Calculated properties

## Ru2AlAs [P4/mmm]
r²SCAN results
arsenic 4p occupation number per atom: 3.2
occupied As 4p band center relative to the Fermi level: -5.67 eV

## Hf3Pt12Sn [P4/mmm]
r²SCAN results
volume: 16.1 Å3/atom

## LaCuOSe (lanthanum copper oxyselenide) [P4/nmm]
HSE06+D3 results
calculated bandgap energy: 2.66 eV
experimental value: band gap 2.8 eV (ZrCuSiAs type)

## LiRaYS3 [Cmcm]
r²SCAN results
remark: without LO-TO splitting
top zone-centre optical mode: 444 cm^-1

## VMnAs [P4/nmm]
r²SCAN results
V_zz(V): 2.92 ×10²¹ V/m²
η of the EFG at V: 0.00
magnitude of C_Q(V): 3.67 MHz
highest nuclear quadrupole resonance frequency of vanadium: 0.787 MHz
V_zz(Mn): -3.82 ×10²¹ V/m²
η of the EFG at Mn: 0.00

## RbMnCl2F [P4/mmm]
r2SCAN+U shifted to the HSE06 gap results
refractive index for 589 nm light polarised normal to the c axis: 1.73
n (E ∥ c, λ = 589 nm): 1.64

## CaAuAs [P63/mmc], (0001) surface, ending in half a plane of Ca over AuAs
r²SCAN results
perpendicular relaxation of the outermost calcium atoms away from the slab's central plane: -0.49 angstrom

## Be3In2O4 [Pca21]
r²SCAN results
formation enthalpy: -2.27 eV atom⁻¹

## MnWO4 (manganese(II) tungstate) [P2/c]
HSE06, corrected for spin-orbit coupling results
formation enthalpy: -2.15 eV atom⁻¹
experimental value: formation enthalpy -1305 kJ/mol (monoclinic, 298 K)

## Pt2Cl5F3 [Cm]
GGA-PBEsol results
lowest optical-branch frequency at the BZ center (negative for an imaginary mode): 58.33 cm^-1

## KGdGeS4 [P21]
r2SCAN+rVV10 results
volume: 25.1 Å3/atom

## RuBr3 (ruthenium tribromide) [Pmmn], electrons
r2SCAN + spin-orbit coupling results
remark: The undoped crystal's own electrons and holes change the coefficient by 10 μV/K or more up to 10¹⁹ per cm³ at 300 K, up to 10²⁰ at 600 K and up to 10²¹ at 900 K, and the second set's often at heavier doping and lower temperature too. Those values hang on the gap, and on giving electrons and holes the same relaxation time. r2SCAN usually makes a gap too narrow. HSE06 gives these bands a gap of 1.11 eV
thermopower at 600 K for a doping level of 1e+18 cm⁻³: -118 uV/K
thermopower at 600 K for a doping level of 1e+19 cm⁻³: -121 uV/K
thermopower at 600 K for a doping level of 1e+20 cm⁻³: -144 uV/K
thermopower at 600 K for a doping level of 1e+21 cm⁻³: -112 uV/K